First-principles data

r²SCAN gives cubic Rb2KInF6 (space group #225) a hydrostatic pressure coefficient of the energy gap of 71.3 meV/GPa, a calculated derivative of the band gap with respect to ln V of -2.75 eV, a calculated volume deformation potential of the minimum direct band gap of -4.50 eV and a bulk modulus −V(∂P/∂V) of 38.7 GPa. r²SCAN gives Ag4Au4Ge (space group I4/mmm) a real part of the dielectric function at 633 nm of -19 and an Im(ε) at 633 nm of 11. r²SCAN predicts that Co$_{3}$K$_{2}$Se$_{4}$ (space group Fmmm, orthorhombic) has a maximum spin moment within an atomic sphere of 1.03 Bohr magnetons. r²SCAN predicts that Sr3Ir2C (space group C2/c) has an electric field gradient V$_{zz}$ at C of -4.56 ×10²¹ V/m² and an EFG asymmetry parameter η at the C site of 0.09. r²SCAN predicts that B2 PtTi has a volume-specific absorption cross-section σ$_{abs}$/V of a small sphere in H₂O (400–700 nm) of 22 μm²/μm³ and a volume-specific absorption cross-section σ$_{abs}$/V of a small sphere in H₂O (700–1350 nm) of 4.0 μm²/μm³. r2SCAN+rVV10 predicts that NpRb$_{3}$Cs$_{2}$S$_{6}$ (space group C2/m, monoclinic) has an electric field gradient V$_{zz}$ at Cs of 10.3 ×10²¹ V/m², an EFG asymmetry parameter η at the Cs site of 0.18, an absolute value of eQV_zz/h at the cesium nucleus of 0.856 MHz and a max. NQR freq. (Cs) of 0.183 MHz. Experimentally, Cs2SeO4 (Pnma) has a formation enthalpy of -272.34 kcal/mol (298 K). r2SCAN+rVV10 predicts that beta-K2SO4-type Cs$_{2}$SeO$_{4}$ (space group Pnma, orthorhombic) has a formation enthalpy of -1.6 eV atom⁻¹. r²SCAN gives NbP$_{2}$ (space group C2/m, monoclinic) an elastic stiffness constant C$_{11}$ of 374 GPa, an elastic stiffness constant C$_{12}$ of 56.8 GPa, an elastic stiffness constant C$_{13}$ of 109 GPa, an elastic stiffness constant C$_{22}$ of 274 GPa, an elastic stiffness constant C$_{23}$ of 92.3 GPa and an elastic stiffness constant C$_{33}$ of 293 GPa. r²SCAN predicts that the 119Sn Mössbauer spectrum of Ag2SnBi (space group P4/mmm) has an isomer shift at Sn nuclei (CaSnO$_{3}$ or SnO$_{2}$ standard) of 2.81 mm/s, a Mössbauer quadrupole splitting of tin of 0.16 mm/s, an electric field gradient V$_{zz}$ at Sn of -1.87 ×10²¹ V/m² and an EFG asymmetry parameter η at the Sn site of 0.00. r²SCAN predicts that Bi$_{4}$Si$_{3}$O$_{12}$ (space group I-43d, cubic) has a formation enthalpy of -2.2 eV atom⁻¹. r²SCAN gives Ca3AgAu3 (space group Imm2) a minimum silver–gold bond distance d$_{min}$ of 2.69 Å, a nearest-neighbour Au–Au distance of 2.82 Å and a minimum calcium–gold bond distance d$_{min}$ of 3.03 Å. r²SCAN predicts that the Ho/CdS(0001) contact has an interface energy per unit area of -4.02 J m⁻². r2SCAN+SOC predicts that holes in the valence band of CuLiO (space group I4/mmm, tetragonal) (remark: The undoped crystal's own electrons and holes change the coefficient by 10 μV/K or more up to 10¹⁸ per cm³ at 900 K, and the second set's often at heavier doping and lower temperature too. Those values hang on the gap, and on giving electrons and holes the same relaxation time. r2SCAN usually makes a gap too narrow. HSE06 gives these bands a gap of 2.29 eV) has an absolute Seebeck coefficient S(T = 600 K) at doping level N = 1e+18 cm⁻³ of 731 uV/K, an absolute Seebeck coefficient S(T = 600 K) at doping level N = 1e+19 cm⁻³ of 533 uV/K, an absolute Seebeck coefficient S(T = 600 K) at doping level N = 1e+20 cm⁻³ of 337 uV/K and an absolute Seebeck coefficient S(T = 600 K) at doping level N = 1e+21 cm⁻³ of 160 uV/K. PBEsol, at the ground state's structure gives Al$_{2}$Ca$_{2}$SiO$_{7}$ (space group P2$_{1}$, monoclinic) an estimated depth of the Ce³⁺ 5d level below the conduction band edge of 0.45 eV. r²SCAN predicts that La$_{3}$AsO$_{3}$ (space group C2/m, monoclinic) has an rms displacement of O along the a axis at 298 K of 0.100 Å, a square root of the b-axis mean-square displacement of O at 298 K of 0.088 Å and a √⟨u_c²⟩ of O at 298 K of 0.102 Å. r²SCAN gives In$_{2}$Ag$_{3}$Ba$_{2}$ (space group Cmcm, orthorhombic) an interband part of Im ε(ω) at a photon energy of 3 eV of 11 and an interband part of Im ε(ω) at a photon energy of 5 eV of 3.3. r²SCAN predicts that PbPd2TiO5 (space group P21/c) has a formation enthalpy of -1.6 eV atom⁻¹. r2SCAN shifted to the HSE06 gap gives YInS3 (space group R-3) a n(0) of 2.51, an electronic contribution to the dielectric constant of 6.30, a RI at 589 nm of 2.69, an optical anisotropy Δn in the long-wavelength limit of 0.019, an optical anisotropy Δn (589 nm) of 0.004 and an Abbe's number of 9.9. revTPSS gives rock-salt LaTe a shear modulus of a randomly oriented polycrystal of 22.5 GPa, an isotropic Young's modulus of 59.8 GPa, an isotropic Poisson's ratio of 0.330, a C11 of 155 GPa, a C12 of 10.5 GPa and a C13 of 10.5 GPa. r2SCAN+rVV10 gives Ca$_{2}$SrAs$_{2}$ (space group P-3m1, trigonal) a K/μ of 1.74, a speed of sound (longitudinal) of 4.56 km s⁻¹, a transverse acoustic velocity of 2.60 km s⁻¹, an average speed of sound of 2.89 km s⁻¹, a Debye temperature θ$_{D}$ of 276 K and a κ$_{ph}$,min of 0.56 W/(m K). HSE06+D3(BJ) gives a neutral sulfur vacancy in PtTiSTe$_{3}$ (space group P3m1, trigonal) (24-atom cell, from the pure elements) (remark: doubtful: it includes the strain energy of another functional's geometry) a defect formation energy of 2.7 eV. LDA (VWN) predicts that NbTa$_{3}$N$_{4}$ (space group Pmm2, orthorhombic) has a density of states within about 0.2 eV of the Fermi energy of 0.057 states/eV per atom. BSE on r2SCAN gives CuCOPF$_{6}$ (space group P2$_{1}$3, cubic) (element: O) a BSE depth of the lowest-energy O K-edge XAS peak below the CBM of 7.3 eV and an O K-edge linear dichroism of 0.00 Mb. r²SCAN gives Ir$_{2}$ScY(100) (space group P4/mmm, tetragonal) (terminated by half a plane of YSc, with 2 Ir beneath) a Δz of surface Y (positive away from the slab center) of -0.12 Å and a Δz of surface Sc (positive away from the slab center) of -0.21 Å. MGGAC predicts that Ca2Pt3AgGe4 (space group P-4m2) has a density of states within about 0.4 eV of the Fermi energy of 0.406 states/eV per atom. optB88-vdW gives Pd$_{4}$NbHf (space group Pmmm, orthorhombic) (remark: doubtful: it includes the strain energy of another functional's geometry) a formation enthalpy of -0.6 eV atom⁻¹. r²SCAN predicts that ZnCuBa (space group C2/m, monoclinic) has an interband part of Im ε(ω) at a photon energy of 0.5 eV of 80, an interband part of Im ε(ω) at a photon energy of 0.75 eV of 47, an interband part of Im ε(ω) at a photon energy of 1 eV of 30, an interband part of Im ε(ω) at a photon energy of 1.25 eV of 25, an interband part of Im ε(ω) at a photon energy of 1.5 eV of 18 and an interband part of Im ε(ω) at a photon energy of 2 eV of 12. MS0 predicts that AgHg2LuSe2S2 (space group Cm) (remark: doubtful: the gap is so narrow that the bands may be inverted) has a hole eff. mass (directional harmonic avg.) of 0.902 m_e. r²SCAN gives CoSc$_{4}$Ge$_{8}$ (space group Pmm2, orthorhombic) a minimum cobalt–germanium bond distance d$_{min}$ of 2.24 Å, a nearest-neighbour Ge–Ge distance of 2.53 Å and a minimum scandium–germanium bond distance d$_{min}$ of 2.82 Å. r²SCAN predicts that WIn$_{6}$O$_{12}$ (space group R-3, rhombohedral) has a √⟨u_c²⟩ of In at 298 K of 0.069 Å, an In RMS displacement ⊥ c at 298 K of 0.073 Å, a √⟨u_c²⟩ of W at 298 K of 0.058 Å, a W RMS displacement ⊥ c at 298 K of 0.059 Å, a √⟨u_c²⟩ of O at 298 K of 0.078 Å and an O RMS displacement ⊥ c at 298 K of 0.086 Å. Eliashberg theory (on r2SCAN's linear response, with PBEsol's spin-orbit correction) predicts that Ir$_{2}$Hf$_{2}$La (space group I4/mmm, tetragonal) has a Sommerfeld coefficient γ (r2SCAN, SOC-corrected where applicable) of 16.63 mJ/(mol K²), an anisotropic Eliashberg T$_{c}$ (r2SCAN, with any spin-orbit correction) of 1.2 K, a r2SCAN electron-phonon coupling constant λ including any spin-orbit correction of 0.55, an isotropic Eliashberg T$_{c}$ (r2SCAN, SOC-corrected where applicable) of 1.1 K, an intrinsic London penetration depth from r²SCAN, with any correction for spin-orbit coupling of 73 nm and a clean-limit coherence length (r2SCAN, with any SOC correction) of 276 nm. r²SCAN predicts that Cu2Ge (space group P4/nmm) has a formation enthalpy of 0.1 eV atom⁻¹.